Within DFT-LDA, XeF2 (space group I4/mmm) (+1.5% strain applied along the [001] axis) is found to have an average electron effective mass of 1.21 m_e.
TaMoMn4 (space group F-43m) was studied in r²SCAN, where its mean atomic volume equals 14.1 A^3/atom.
K2Pd(CN)4 (space group P21/c) was studied in r²SCAN, where its highest polar longitudinal optical phonon frequency equals 2187 cm-1.
a (110)-oriented L12 Ni3Sn surface (space group Pm-3m) (terminated by a half-occupied layer of NiSn over 2 Ni) was studied in r²SCAN, where its surface energy per unit area equals 1.95 J/m2.
BiMnO(PO4) (space group P-1) was studied in r²SCAN+U, where its Vzz at the Bi nucleus equals -79.7 ×10²¹ V/m², its (Vxx − Vyy)/Vzz at the Bi site equals 0.40, its Bi NQCC (absolute value) equals 814 MHz, its highest ν_NQR(Bi) equals 134 MHz, its Vzz at the Mn nucleus equals 3.35 ×10²¹ V/m² and its (Vxx − Vyy)/Vzz at the Mn site equals 0.29.
Within GGA-PBEsol, a neutral vanadium vacancy in TiV2Si6 (space group C222) (pure-element reservoirs, 36-atom supercell) is found to have a formation enthalpy of 3.74 eV.
SrYPt2Zn2 (space group P-3m1) was studied in r²SCAN, where its partial DOS of Sr 4d states at EF per eV and Sr atom equals 0.68, its partial DOS of Y 4d states at EF per eV and Y atom equals 1.25, its partial DOS of Pt 5d states at EF per eV and Pt atom equals 0.19 and its partial DOS of Zn 3d states at EF per eV and Zn atom equals 0.010.
CdGaCl4 (space group P-1) was studied in r²SCAN+rVV10 shifted to the HSE06 gap, where its photon energy at which the direct absorption coefficient reaches 1 μm⁻¹ equals 3.97 eV, its calculated absorption edge offset above Eg equals 0.28 eV, its photon energy at which the direct absorption coefficient reaches 10 μm⁻¹ equals 4.14 eV, its direct absorption coefficient at 589 nm equals 0.00 per μm and its maximum theoretical PV efficiency for a 0.5-micrometer-thick absorber (direct absorption only) equals 0.0 %.
Within r²SCAN, Cs2PdC2 (space group P-3m1) (temp. 300 K) is found to have a median vg of heat-carrying phonons along the direction of lowest κ of 1.1 km s⁻¹ and a median relaxation time of heat-carrying phonons along the lowest-κ direction of 5.9 ps.
Within r²SCAN, VRuP (space group P-62m) is found to have a Ru NQCC (absolute value) of 28.5 MHz and a highest ν_NQR(Ru) of 7.86 MHz.
Within r²SCAN, LiSr2Pt4Si3 (space group P-4m2) is found to have a spectral width of the indefinite-permittivity range of 0.00 eV and a mean interband ε″ (800–2500 nm) of 35.
Within HSE, C3H7MnNO6 (space group Pna21) is found to have a largest magnitude of the magnetisation integrated over one Mn-centred atomic sphere of 4.29 μB.
LiBaAuSe2 (space group Cmme) was studied in r²SCAN+rVV10, where its ⟨V_Bader⟩(Li) equals 3.9 Å^3, its ⟨V_Bader⟩(Ba) equals 27.1 Å^3, its ⟨V_Bader⟩(Au) equals 26.4 Å^3 and its ⟨V_Bader⟩(Se) equals 33.3 Å^3.
MgTaCo2 (space group P4/mmm) was studied in r²SCAN + SOC, where its μ_orb of Mg (spins ∥ c) equals 0.001 μB, its μ_orb of Co (spins ∥ c) equals 0.054 μB, its μ_orb of Mg (spins ∥ a) equals -0.003 μB and its μ_orb of Co (spins ∥ a) equals 0.057 μB.
Within PET-OMat-S (machine-learned potential), Sr2BiCl (space group R-3m) (remark: without LO-TO splitting) is found to have a highest Γ-point phonon frequency of 124 cm-1.
Within r²SCAN, TbB6 (space group Pm-3m) is found to have a partial DOS of Tb 5d states at EF per eV and Tb atom of 0.37 and a partial DOS of B 2p states at EF per eV and B atom of 0.059.